Computed values

HSE06 hybrid DFT gives F incorporated on the S sublattice in Cu2CdGeTeS3 (space group Cm) (site 2a at 0.88 0 0.73) a trap level E_t − E_v (-/+) of 0.75 eV and a trap depth E_c − E_t (-/+) of 0.46 eV.

r2SCAN shifted to the HSE06 gap gives Na3Ga2RhO6 (space group C2/m) a zero-frequency electronic refractive index of 1.93, an optical permittivity ε_opt of 3.72, a real refractive index (589 nm) of 1.97, a double refraction at long wavelengths of 0.140, a Δn(589 nm) of 0.155 and a V-number of 35.

r2SCAN meta-GGA predicts that Ga2BNP2 (space group Cm) has a hole effective mass (harmonic mean over directions) of 0.290 m0.

r2SCAN+rVV10 with HSE06 band edges predicts that Imma MgB7(001) on P63/mmc MoSe2(0001) has a ΔE_v (MgB7 relative to MoSe2) of -0.0658 eV and a ΔE_c (MgB7 relative to MoSe2) of 0.686 eV.

r2SCAN+rVV10 predicts that KYGeS4 (space group P21) (at 300 K) has a median mean free path of heat-carrying phonons of 16 nm, a κ-weighted median phonon speed of 2.3 km s⁻¹ and a median phonon lifetime (heat-carrying modes) of 6.3 ps.

r2SCAN meta-GGA gives LaCuZn (space group Imma) an incompressibility of 68 GPa.

vdW-DF-cx predicts that LuInCl6 (space group C2/c) has a cell volume per atom of 27 Å^3/atom.

r2SCAN+rVV10 predicts that Ge28Si23Se49 glass (at.%) (remark: a learned potential made the glass) has a harmonic c_V at 100 K of 0.228 J g⁻¹ K⁻¹, a harmonic c_V at 150 K of 0.283 J g⁻¹ K⁻¹, a harmonic c_V at 200 K of 0.315 J g⁻¹ K⁻¹, a harmonic c_V at 250 K of 0.334 J g⁻¹ K⁻¹, a harmonic c_V at room temperature of 0.347 J g⁻¹ K⁻¹ and a harmonic c_V at 400 K of 0.360 J g⁻¹ K⁻¹.

r2SCAN+rVV10 predicts that C16H28Cl2F6P2Pd (space group P-1) has an E above hull of 191 meV/atom, a cohesive energy of 4.18 eV/atom and a crystallographic density D_x of 1.77 g/cm3.

r2SCAN+rVV10 predicts that Rb5SbO4Cl2 (space group Amm2) has an E above hull of 48 meV/atom, a cohesive energy of 3.62 eV/atom, a crystallographic density D_x of 3.69 g/cm3 and a DFT+SOC formation energy of -1.871 eV/atom.

AM05 predicts that BaAuPb3 (space group I4mm) has a lowest ω_opt(Γ) (< 0 if imaginary) of 29.29 cm⁻¹.

r2SCAN meta-GGA predicts that ZrNbAs (space group I4/mmm) has a cell parameter a of 3.906 Å, a cell length c of 14.51 Å, a crystallographic density D_x of 7.771 g/cm3, a mean nearest-neighbour (NN) spacing of 2.764 Å, a minimum first-shell distance around Nb of 2.762 Å and a longest Nb bond length in the first coordination shell of 2.784 Å.